Computed values

Crystal & Symmetry & Theory & Remark & Result \\
\hline
BeGaSiP3 & P1 & r2SCAN+rVV10 & - & unit-cell volume 424.8 Å³; number of formula units Z 4 \\
rhombohedral CoMn & R$\bar{3}$m & DFT-PBEsol & doubtful & unit-cell volume (hexagonal axes) 60.32 Å³; number of formula units Z 3 \\
La2Sm3Th3O12 & R3m & r2SCAN0 & - & unit-cell volume (hexagonal axes, Z = 3) 982.2 Å³; volume per atom 16.37 Å³ \\
cubic Mn$_2$VAl & Fm$\bar{3}$m & DFT-r2SCAN & - & unit-cell volume (16 atoms) 222.4 Å³ \\
tetragonal Lu$_2$Zn$_2$AsSbO$_2$ & P4mm & PET-MAD-S 1.6 (machine-learned potential) & - & unit-cell volume (Z = 1) 140.9 Å³ \\
hexagonal boron nitride & P$\bar{6}$m2 & rev-vdW-DF2 & - & unit-cell volume 35.65 Å³; number of formula units Z 2 \\
monoclinic SrCaV$_2$O$_7$ & C2 & PET-OMAD-S (machine-learned potential) & - & unit-cell volume (22 atoms) 336.9 Å³ \\
rhombohedral Cs$_5$CuSb$_2$ & R$\bar{3}$m & r2SCAN+D3(BJ)-ATM & - & unit-cell volume (hexagonal axes) 1049 Å³; number of formula units Z 3 \\
ramsdellite-type titanium dioxide & - & DFT-PBEsol & - & unit-cell volume (Z = 4) 134.9 Å³ \\
orthorhombic Ca$_4$MnO$_5$ & Immm & r2SCAN+U & - & unit-cell volume (20 atoms) 263.8 Å³ \\
monoclinic La$_2$Ni$_2$Au$_3$ & C2/m & DFT-PBEsol & - & unit-cell volume 270.5 Å³; number of formula units Z 2 \\
monoclinic La$_2$Pt$_6$Sb & C2/m & DFT-r2SCAN & - & unit-cell volume 361.8 Å³; number of formula units Z 2 \\